compound	symmetry	functional	ratio of κ_L in the most conductive direction to that in the least conductive at 300 K (Boltzmann transport, r²SCAN)	lattice contribution to the thermal conductivity along the least conducting axis at 300 K, calculated by solving the BTE with the r²SCAN functional [W m-1 K-1]	mean ratio of phonon line width to phonon frequency at 300 K (DFT-BTE, r2SCAN) [%]	r²SCAN-calculated mean κ_ph at 300 K [W m-1 K-1]
CuBe₁₈BSe₂₀	P2, no. 3	Boltzmann equation in r2SCAN	2.07	16.14	0.36	26.8